First-principles data

## Pb₂PtF₈ (#12)
r²SCAN results
calculated direct band gap with SOC: 2.21 eV

## CuInHfS₃ (#11)
r²SCAN results
calculated direct band gap with SOC: 0.86 eV

## Cs₂K₃CuSb₂ (#166)
r²SCAN+rVV10 results
calculated direct band gap with SOC: 1.52 eV

## radium chloride (#225)
r²SCAN+rVV10 results
calculated direct band gap with SOC: 5.67 eV

## Bi2Se4Cl7 (P-1)
r²SCAN+rVV10 results
calculated direct band gap with SOC: 1.15 eV

## AgBi₃O₂(PO₄)₂ (#1)
r²SCAN results
calculated direct band gap with SOC: 2.37 eV

## Th₃As₂N₂ (#12)
r²SCAN results
calculated direct band gap with SOC: 0.95 eV

## Cd₂ZnTeO₆ (#146)
r²SCAN results
calculated direct band gap with SOC: 1.59 eV

## Ba2CdO2I2 (C2/m)
r²SCAN+rVV10 results
calculated direct band gap with SOC: 3.72 eV

## C₇H₁₇Cl₃NOTa (#2)
r²SCAN+rVV10 results
calculated direct band gap with SOC: 3.32 eV

## Ag₂ZrTeO₆ (#225)
r²SCAN results
calculated direct band gap with SOC: 2.64 eV

## Ba6Te3SeS2 (C2/m)
r²SCAN+rVV10 results
calculated direct band gap with SOC: 2.09 eV

## Y₂I₃ (#12)
r²SCAN+rVV10 results
calculated direct band gap with SOC: 0.81 eV